Computed values

Task: estimate the HSEsol result for rhombohedral Y7MnIn8Te16 (space group R-3m).
Answer: unit cell volume (hexagonal axes) 3067 Å³ and number of atoms in the cell 96

Q: What does r²SCAN give for cubic Zr6CuGa (space group Pm-3)?
A: The volume of the conventional unit cell (8 atoms) is 162.7 Å³.

Q: What does MACE-MPA-0 (machine-learned potential) give for WP2 (space group C2/m)?
A: The volume of the unit cell is 178.7 Å³ and the number of formula units Z is 4.

Q: What does GFN1-xTB (tight binding) give for tetragonal GaAl4As5 (space group I-4m2)?
A: The cell volume (20 atoms) is 442.8 Å³ and the volume per atom is 22.14 Å³.